First-principles data

r2SCAN+rVV10 run on CsGeTaSe5 (space group P-1, triclinic) finished: volume = 28.9 Å³ per atom
r2SCAN+rVV10 run on NaBr·2H2O (space group P21/c, monoclinic) finished: average partial charge on sodium by Bader partitioning = 0.89 e, average partial charge on oxygen by Bader partitioning = -1.25 e, average partial charge on hydrogen by Bader partitioning = 0.59 e, average partial charge on bromine by Bader partitioning = -0.76 e